L21 ZrRu<sub>2</sub>Sn was studied in r2SCAN, where its Poisson's ratio (Hill average) equals 0.269, its longitudinal speed of sound in a polycrystal equals 5.943 km/s, its transverse speed of sound in a polycrystal equals 3.342 km/s and its elastic Debye temperature equals 433.2 K. Within PBEsol, La4As in Pm-3m is found to have a Poisson's ratio (Hill average) of 0.350, a longitudinal speed of sound in a polycrystal of 3.312 km/s, a transverse speed of sound in a polycrystal of 1.592 km/s and an elastic Debye temperature of 158.6 K. Within HSE06, cubic barium aluminum niobate in Fm-3m is found to have a Poisson's ratio (Hill average) of 0.253, a longitudinal speed of sound in a polycrystal of 6.970 km/s, a transverse speed of sound in a polycrystal of 4.008 km/s and an elastic Debye temperature of 570.3 K. Within LDA, IrSe2 in Pa-3 is found to have a Poisson's ratio (Hill average) of 0.305, a longitudinal speed of sound in a polycrystal of 4.886 km/s, a transverse speed of sound in a polycrystal of 2.588 km/s and an elastic Debye temperature of 326.5 K. CoNi2Fe3 in C2/m was studied in PBEsol, where its Poisson's ratio (Hill average) equals 0.305, its longitudinal speed of sound in a polycrystal equals 5.891 km/s, its transverse speed of sound in a polycrystal equals 3.120 km/s and its elastic Debye temperature equals 470.2 K. NbIrPb in F-43m was studied in r2SCAN, where its Poisson's ratio (Hill average) equals 0.344, its longitudinal speed of sound in a polycrystal equals 4.396 km/s, its transverse speed of sound in a polycrystal equals 2.145 km/s and its elastic Debye temperature equals 261.1 K.